DFT results

Al1 O4 P1 in P21 was studied in MACE-MPA-0 (machine-learned potential), where its unit-cell volume (12 atoms) equals 196.4 Å³.
ordered Ga1.5Al0.5O3 in R3 was studied in PBE, where its volume of the unit cell (hexagonal axes) equals 292.5 Å³, its number of atoms in the cell equals 30 and its volume per atom equals 9.751 Å³.
Within PBEsol, Bi4 Cs1 Rb3 Sn4 in Cm is found to have a volume of the conventional unit cell of 971.1 Å³ and a number of formula units Z of 2.
Within r2SCAN, Ca2 Pd1 Pt3 Sn4 in P-4m2 is found to have a cell volume V of 223.4 Å³, a number of formula units Z of 1 and a volume per atom of 22.34 Å³.
Within r2SCAN, Ag9 Ca2 Y1 in R-3m is found to have a unit cell volume (hexagonal axes) of 756.0 Å³ and a number of atoms in the cell of 36.
Within HSE06, Cu4 Ge2 S1 Se4 Te1 in Cm is found to have a unit cell volume of 1063 Å³ and a number of formula units Z of 4.
Within PBE, CsTaF6 in Fm-3m is found to have a unit cell volume of 984.6 Å³ and a number of formula units Z of 4.
Within r2SCAN+U, Mo2 O11 P3 in C2 is found to have a volume of the conventional unit cell (Z = 4) of 864.6 Å³.
Fe7 Ni5 in P4/mmm was studied in r2SCAN, where its unit cell volume (Z = 1) equals 135.8 Å³.
Al1 Bi1 O6 Sc2 in R3 was studied in r2SCAN, where its cell volume (hexagonal axes, Z = 3) equals 348.3 Å³.
Within r2SCAN, Ag1 S1 Tl1 in Cmcm is found to have a unit cell volume (12 atoms) of 314.3 Å³.
ordered Mg1.5Hg0.5OF2 in C2/m was studied in r2SCAN, where its unit cell volume (20 atoms) equals 290.6 Å³ and its volume per atom equals 14.53 Å³.